Q: What does r2SCAN+U give for TmFe2O4 [#12]?
A: The states at the Fermi level per eV per atom of its element (Tm 5d) is 0.002, the states at the Fermi level per eV per atom of its element (Fe 3d) is 0.42 and the states at the Fermi level per eV per atom of its element (O 2p) is 0.038.

Task: estimate the r2SCAN result for CuMn4InSe8 [#216].
Answer: states at the Fermi level per eV per atom of its element (Cu 3d) 0.30, states at the Fermi level per eV per atom of its element (In 5s) 0.014, states at the Fermi level per eV per atom of its element (In 5p) 0.039, states at the Fermi level per eV per atom of its element (Mn 3d) 0.31 and states at the Fermi level per eV per atom of its element (Se 4p) 0.44

Task: estimate the r2SCAN result for V2CoPd9 [#123].
Answer: states at the Fermi level per eV per atom of its element (V 3d) 1.70, states at the Fermi level per eV per atom of its element (Co 3d) 0.99 and states at the Fermi level per eV per atom of its element (Pd 4d) 0.67

Q: What does r2SCAN give for LaY2In2 [#127]?
A: The states at the Fermi level per eV per atom of its element (La 5d) is 1.17, the states at the Fermi level per eV per atom of its element (La 4f) is 0.10, the states at the Fermi level per eV per atom of its element (Y 4d) is 1.03, the states at the Fermi level per eV per atom of its element (In 5s) is 0.018 and the states at the Fermi level per eV per atom of its element (In 5p) is 0.35.

Task: estimate the r2SCAN result for CaYIn2 [#225].
Answer: states at the Fermi level per eV per atom of its element (Ca 3d) 0.34, states at the Fermi level per eV per atom of its element (Y 4d) 0.68, states at the Fermi level per eV per atom of its element (In 5s) 0.064 and states at the Fermi level per eV per atom of its element (In 5p) 0.35

Task: estimate the r2SCAN result for Sr3Ca4Sn3N2 [#65].
Answer: states at the Fermi level per eV per atom of its element (Sr 4d) 0.12, states at the Fermi level per eV per atom of its element (Ca 3d) 0.058, states at the Fermi level per eV per atom of its element (Sn 5s) 0.036, states at the Fermi level per eV per atom of its element (Sn 5p) 0.24 and states at the Fermi level per eV per atom of its element (N 2p) 0.038

Task: estimate the r2SCAN result for Ba2Pt4AgAs3 [#115].
Answer: states at the Fermi level per eV per atom of its element (Ba 5d) 0.36, states at the Fermi level per eV per atom of its element (Pt 5d) 0.41, states at the Fermi level per eV per atom of its element (Ag 4d) 0.062, states at the Fermi level per eV per atom of its element (As 4s) 0.047 and states at the Fermi level per eV per atom of its element (As 4p) 0.46

Task: estimate the r2SCAN result for Y3Pd2Ga4 [C2/m].
Answer: states at the Fermi level per eV per atom of its element (Y 4d) 0.71, states at the Fermi level per eV per atom of its element (Pd 4d) 0.21, states at the Fermi level per eV per atom of its element (Ga 4s) 0.025 and states at the Fermi level per eV per atom of its element (Ga 4p) 0.37

Task: estimate the r2SCAN result for Sr3Cu2TaO9 [#164].
Answer: states at the Fermi level per eV per atom of its element (Sr 4d) 0.010, states at the Fermi level per eV per atom of its element (Cu 3d) 0.54, states at the Fermi level per eV per atom of its element (Ta 5d) 0.038 and states at the Fermi level per eV per atom of its element (O 2p) 0.46

Q: What does r2SCAN give for Co5PdPt6 [#65]?
A: The states at the Fermi level per eV per atom of its element (Co 3d) is 0.64, the states at the Fermi level per eV per atom of its element (Pd 4d) is 0.44 and the states at the Fermi level per eV per atom of its element (Pt 5d) is 0.29.

Q: What does r2SCAN give for MnGe [P213]?
A: The states at the Fermi level per eV per atom of its element (Mn 3d) is 0.55, the states at the Fermi level per eV per atom of its element (Ge 4s) is 0.029 and the states at the Fermi level per eV per atom of its element (Ge 4p) is 0.19.

Task: estimate the r2SCAN result for Y3Ni8Ir [#166].
Answer: states at the Fermi level per eV per atom of its element (Y 4d) 0.40, states at the Fermi level per eV per atom of its element (Ni 3d) 0.74 and states at the Fermi level per eV per atom of its element (Ir 5d) 0.46

Q: What does r2SCAN+rVV10 give for Sr4Ge2Bi5 [#10]?
A: The states at the Fermi level per eV per atom of its element (Sr 4d) is 0.24, the states at the Fermi level per eV per atom of its element (Ge 4s) is 0.062, the states at the Fermi level per eV per atom of its element (Ge 4p) is 0.36, the states at the Fermi level per eV per atom of its element (Bi 6s) is 0.031 and the states at the Fermi level per eV per atom of its element (Bi 6p) is 0.47.

Q: What does r2SCAN+rVV10 give for BiPtTe [#31]?
A: The states at the Fermi level per eV per atom of its element (Bi 6s) is 0.10, the states at the Fermi level per eV per atom of its element (Bi 6p) is 0.31, the states at the Fermi level per eV per atom of its element (Pt 5d) is 0.47, the states at the Fermi level per eV per atom of its element (Te 5s) is 0.053 and the states at the Fermi level per eV per atom of its element (Te 5p) is 0.52.

Task: estimate the r2SCAN result for YNiGa4 [Cmcm].
Answer: states at the Fermi level per eV per atom of its element (Y 4d) 0.43, states at the Fermi level per eV per atom of its element (Ni 3d) 0.30, states at the Fermi level per eV per atom of its element (Ga 4s) 0.048 and states at the Fermi level per eV per atom of its element (Ga 4p) 0.20

Q: What does r2SCAN give for Ca8Mg2Cu [#12]?
A: The states at the Fermi level per eV per atom of its element (Ca 3d) is 0.96 and the states at the Fermi level per eV per atom of its element (Cu 3d) is 0.052.

Task: estimate the r2SCAN result for V6W5Ru [#71].
Answer: states at the Fermi level per eV per atom of its element (V 3d) 0.45, states at the Fermi level per eV per atom of its element (W 5d) 0.35 and states at the Fermi level per eV per atom of its element (Ru 4d) 0.28

Task: estimate the r2SCAN+rVV10 result for CoGa2Se4 [P-3m1].
Answer: states at the Fermi level per eV per atom of its element (Co 3d) 0.51, states at the Fermi level per eV per atom of its element (Ga 4s) 0.009, states at the Fermi level per eV per atom of its element (Ga 4p) 0.029 and states at the Fermi level per eV per atom of its element (Se 4p) 0.13

Q: What does r2SCAN give for Nd2B5 [C2/c]?
A: The states at the Fermi level per eV per atom of its element (Nd 5d) is 0.54 and the states at the Fermi level per eV per atom of its element (B 2p) is 0.10.

Q: What does r2SCAN+rVV10 give for Sr3TaP4 [Pnma]?
A: The states at the Fermi level per eV per atom of its element (Sr 4d) is 0.042, the states at the Fermi level per eV per atom of its element (Ta 5d) is 0.20 and the states at the Fermi level per eV per atom of its element (P 3p) is 0.070.

Q: What does r2SCAN give for La2FePdSi4 [#38]?
A: The states at the Fermi level per eV per atom of its element (La 5d) is 0.68, the states at the Fermi level per eV per atom of its element (La 4f) is 0.089, the states at the Fermi level per eV per atom of its element (Fe 3d) is 1.43, the states at the Fermi level per eV per atom of its element (Pd 4d) is 0.23 and the states at the Fermi level per eV per atom of its element (Si 3p) is 0.24.

Q: What does r2SCAN give for La2Zn5Si3 [#115]?
A: The states at the Fermi level per eV per atom of its element (La 5d) is 0.61, the states at the Fermi level per eV per atom of its element (La 4f) is 0.089, the states at the Fermi level per eV per atom of its element (Zn 3d) is 0.009 and the states at the Fermi level per eV per atom of its element (Si 3p) is 0.24.

Q: What does r2SCAN+rVV10 give for SrLa2Bi9 [P4/mmm]?
A: The states at the Fermi level per eV per atom of its element (Sr 4d) is 0.23, the states at the Fermi level per eV per atom of its element (La 5d) is 0.45, the states at the Fermi level per eV per atom of its element (La 4f) is 0.20, the states at the Fermi level per eV per atom of its element (Bi 6s) is 0.035 and the states at the Fermi level per eV per atom of its element (Bi 6p) is 0.50.

Q: What does r2SCAN+rVV10 give for CaLa3Sb4 [#221]?
A: The states at the Fermi level per eV per atom of its element (Ca 3d) is 0.25, the states at the Fermi level per eV per atom of its element (La 5d) is 0.24, the states at the Fermi level per eV per atom of its element (La 4f) is 0.10, the states at the Fermi level per eV per atom of its element (Sb 5s) is 0.003 and the states at the Fermi level per eV per atom of its element (Sb 5p) is 0.84.